PET-OMat-S (machine-learned potential) run on BaCu2Ga5 in Immm finished: unit cell volume = 310.3 Å³, number of atoms in the cell = 16, volume per atom = 19.39 Å³
PBEsol run on ScInN2 in R-3m finished: unit cell volume (hexagonal axes) = 142.3 Å³, number of formula units Z = 3, volume per atom = 11.86 Å³
r2SCAN run on Mo12Al3Ir in Fm-3 finished: cell volume V (64 atoms) = 976.6 Å³, volume per atom = 15.26 Å³
MACE-MPA-0 (machine-learned potential) run on HfZrB4 in P6/mmm finished: cell volume = 61.34 Å³, number of formula units Z = 1
r2SCAN run on IrRu2 in Immm finished: unit cell volume = 82.49 Å³, number of formula units Z = 2, volume per atom = 13.75 Å³
optPBE-vdW run on Pd8Sn in I4/mmm finished: unit cell volume (Z = 2) = 287.4 Å³, volume per atom = 15.97 Å³
optB86b-vdW run on Cu3Te4Cl4 in Fddd finished: cell volume (Z = 8) = 2229 Å³
r²SCAN+rVV10 run on Rb3HoY2Te6 in C2/m finished: unit cell volume = 879.1 Å³, number of atoms in the cell = 24, volume per atom = 36.63 Å³
r2SCAN run on TiMo2Al in F-43m finished: conventional cell volume = 248.1 Å³, number of atoms in the cell = 16
vdW-DF3-opt2 run on RbIO3 in R3m finished: unit-cell volume (hexagonal axes, Z = 3) = 271.2 Å³
MACE-MPA-0 (machine-learned potential) run on MnPd in R-3m (remark: not the ground state) finished: unit-cell volume (hexagonal axes, 6 atoms) = 92.48 Å³, volume per atom = 15.41 Å³
r²SCANh run on HgZn3SeTe3 in R3m finished: cell volume V (hexagonal axes) = 686.1 Å³, number of formula units Z = 3, volume per atom = 28.59 Å³
r2SCAN run on Zn2SnS4 in I-4 finished: volume of the unit cell (Z = 2) = 313.7 Å³
r²SCAN+U run on PbFeO4 in P2/c finished: unit cell volume = 138.5 Å³, number of atoms in the cell = 12
PET-OMat-S (machine-learned potential) run on TaNbAs4 in P1 finished: volume of the unit cell = 110.8 Å³, number of formula units Z = 1, volume per atom = 18.46 Å³
r²SCAN+rVV10 run on Li3Ca2MgAs3 in R3m finished: cell volume V (hexagonal axes) = 541.4 Å³, number of formula units Z = 3, volume per atom = 20.05 Å³
optB88-vdW run on HgCaC4N4S4 in I-4 finished: cell volume (Z = 2) = 532.4 Å³, volume per atom = 19.01 Å³
PBE0 run on MgBeTe2 in I-42d finished: conventional cell volume (Z = 4) = 439.8 Å³
PBEsol run on AgCrTe2 in Cm (remark: not the ground state) finished: unit cell volume = 197.2 Å³, number of atoms in the cell = 8
r²SCAN+D3(BJ) run on Ag2RuBr6 in R-3 finished: cell volume (hexagonal axes) = 705.1 Å³, number of formula units Z = 3
PBEsol+D3 run on BaSrCa2P2O in I4mm finished: cell volume V (Z = 2) = 330.4 Å³
r2SCAN run on Ir5RhSi4 in C2/m finished: cell volume = 280.9 Å³, number of formula units Z = 2
r2SCAN run on Rb2Ag4S3 in C2/m finished: cell volume V = 874.8 Å³, number of formula units Z = 4
PBEsol run on Pb2Ge7Si in Imm2 finished: unit cell volume = 513.4 Å³, number of formula units Z = 2, volume per atom = 25.67 Å³
PBE run on Sm2VW3 in P6_3/mmc finished: conventional cell volume = 241.0 Å³, number of formula units Z = 2, volume per atom = 20.08 Å³
RPBE run on hexagonal diamond (C) finished: unit cell volume (4 atoms) = 23.17 Å³
EAM (force field) run on PtNi2Cu3 in Pm finished: cell volume V (Z = 1) = 69.60 Å³
r²SCAN+U run on CaNiMoO4(O2) in Pc finished: volume of the conventional unit cell = 842.4 Å³, number of atoms in the cell = 72, volume per atom = 11.70 Å³
optB86b-vdW+U run on Mg2Bi2O7 in C2/m finished: volume of the unit cell = 331.5 Å³, number of atoms in the cell = 22
r2SCAN run on CuSiO in Cmcm finished: unit cell volume = 338.6 Å³, number of atoms in the cell = 24
r2SCAN run on Hf2WPd in Cmmm finished: unit-cell volume = 145.2 Å³, number of atoms in the cell = 8
optB88-vdW run on In3GaPSbAs2 in Pm finished: cell volume V = 234.2 Å³, number of atoms in the cell = 8, volume per atom = 29.27 Å³